monoclinic potassium cadmium iodide (K2CdI4) (P21/m, #11) by r2SCAN+rVV10 → energy above hull 15 meV/atom, cohesive energy 2.54 eV/atom, density 3.96 g/cm³, formation energy with spin-orbit coupling -1.244 eV/atom
Al2GeS4 (Cccm) by r2SCAN meta-GGA → energy above hull 128 meV/atom, cohesive energy 4.12 eV/atom, density 2.89 g/cm³
Cs2SrMgAs2 (P-4m2) by r2SCAN+rVV10 → energy above hull 57 meV/atom, cohesive energy 2.79 eV/atom, density 4.14 g/cm³
cubic strontium calcium silver antimonide (SrCaAgSb) (F-43m, #216) by r2SCAN+rVV10 → energy above hull 113 meV/atom, cohesive energy 3.30 eV/atom, density 5.21 g/cm³, formation energy with spin-orbit coupling -0.767 eV/atom
monoclinic sodium calcium neptunium oxide (Na2Ca2NpO6) (C2/m, #12) by r2SCAN meta-GGA → energy above hull 57 meV/atom, cohesive energy 5.38 eV/atom, density 4.65 g/cm³, formation energy with spin-orbit coupling -2.885 eV/atom
monoclinic Cs2UI5Br (Cm, #8) by r2SCAN+U → energy above hull 1 meV/atom, density 4.72 g/cm³
C24H28Nd2O26 (P-1) by r2SCAN+rVV10 (remark: 4f levels left out) → energy above hull 114 meV/atom, density 2.24 g/cm³
orthorhombic Ra2B5O9I (Pnn2, #34) by r2SCAN meta-GGA → energy above hull 8 meV/atom, cohesive energy 6.29 eV/atom, density 5.35 g/cm³, formation energy with spin-orbit coupling -2.714 eV/atom
half-Heusler LiMgP (F-43m) by r2SCAN meta-GGA → energy above hull 0.0 meV/atom, cohesive energy 3.13 eV/atom, density 1.92 g/cm³
triclinic C12H10Cl2N2O6 (P-1, #2) by r2SCAN+rVV10 → energy above hull 216 meV/atom, cohesive energy 5.01 eV/atom, density 1.90 g/cm³
FrMo3O8 (P-3m1) by r2SCAN+U → energy above hull 0.0 meV/atom, density 4.32 g/cm³, formation energy with spin-orbit coupling -2.066 eV/atom
monoclinic thallium lanthanum neptunium telluride (Tl3LaNp2Te6) (C2/m, #12) by r2SCAN+rVV10 → energy above hull 0.0 meV/atom, cohesive energy 4.13 eV/atom, density 7.60 g/cm³
monoclinic rubidium thallium gallium iodide (RbTlGa2I4) (P2/m, #10) by r2SCAN+rVV10 → energy above hull 126 meV/atom, cohesive energy 2.60 eV/atom, density 4.89 g/cm³, formation energy with spin-orbit coupling -0.689 eV/atom
elpasolite Cs2NaPuCl6 by r2SCAN+U → energy above hull 0.0 meV/atom, density 3.82 g/cm³
monoclinic KHC5O4S2 (P21/c, #14) by r2SCAN+rVV10 → energy above hull 195 meV/atom, cohesive energy 5.30 eV/atom, density 1.99 g/cm³
monoclinic SrTiGe2O7 (C2, #5) by r2SCAN meta-GGA → energy above hull 56 meV/atom, cohesive energy 5.62 eV/atom, density 4.63 g/cm³
BaCeAg2Br8 (P-1) by r2SCAN+rVV10 → energy above hull 67 meV/atom, cohesive energy 3.52 eV/atom, density 4.81 g/cm³
monoclinic Cr(BF4)2 (C2/c, #15) by r2SCAN+U → energy above hull 11 meV/atom, density 2.81 g/cm³
monoclinic NaWO2(PO4) (P21/c, #14) by r2SCAN meta-GGA → energy above hull 0.0 meV/atom, cohesive energy 5.65 eV/atom, density 4.84 g/cm³, formation energy with spin-orbit coupling -2.372 eV/atom
Ag3UI2Cl6 (C2/m) by r2SCAN+U → energy above hull 33 meV/atom, density 4.67 g/cm³
K2Li4AsP (Pmm2) by r2SCAN meta-GGA → energy above hull 5 meV/atom, cohesive energy 2.47 eV/atom, density 1.96 g/cm³
Cs2LiLaI6 (P-3m1) by r2SCAN+rVV10 → energy above hull 13 meV/atom, cohesive energy 3.31 eV/atom, density 4.46 g/cm³, formation energy with spin-orbit coupling -1.686 eV/atom [experiment: Cs2LiLaI6 (elpasolite, Fm-3m): density 4.3 g/cm³ (approximate value, Ce-doped)]
monoclinic manganese tin bromide (MnSn5Br12) (C2/m, #12) by r2SCAN+U+rVV10 → energy above hull 48 meV/atom, density 4.54 g/cm³, formation energy with spin-orbit coupling -0.844 eV/atom
H3TeSBr3 (P1) by r2SCAN+rVV10 → energy above hull 57 meV/atom, cohesive energy 2.36 eV/atom, density 3.60 g/cm³, formation energy with spin-orbit coupling -0.227 eV/atom
LaCuSnS3 (Cmcm) by r2SCAN meta-GGA → energy above hull 112 meV/atom, cohesive energy 4.52 eV/atom, density 4.97 g/cm³, formation energy with spin-orbit coupling -1.186 eV/atom
monoclinic C12H13NO5 (P21, #4) by r2SCAN+rVV10 → energy above hull 259 meV/atom, cohesive energy 4.88 eV/atom, density 1.52 g/cm³
TlIn2NpBr6 (R3) by r2SCAN+U → energy above hull 52 meV/atom, density 4.79 g/cm³
orthorhombic BiMg2O2(PO4) (Cmcm, #63) by r2SCAN meta-GGA → energy above hull 0.0 meV/atom, cohesive energy 5.11 eV/atom, density 5.19 g/cm³, formation energy with spin-orbit coupling -2.453 eV/atom
tetragonal rubidium tetrafluoroaurate(III) (I4/mcm, #140) by r2SCAN meta-GGA → energy above hull 0.0 meV/atom, cohesive energy 3.24 eV/atom, density 5.23 g/cm³, formation energy with spin-orbit coupling -1.974 eV/atom [experiment: density 5.25 g/cm³ (KBrF4 type, powder, X-ray density)]
triclinic C8H15FN6O4S (P-1, #2) by r2SCAN+rVV10 → energy above hull 152 meV/atom, cohesive energy 4.48 eV/atom, density 1.60 g/cm³
trigonal cesium gallium neptunium bromide (CsGaNpBr6) (P312, #149) by r2SCAN+U → energy above hull 170 meV/atom, density 3.83 g/cm³
rhombohedral lanthanum copper iron oxide (La2CuFeO6) (R-3, #148) by r2SCAN+U → energy above hull 0.0 meV/atom, density 6.94 g/cm³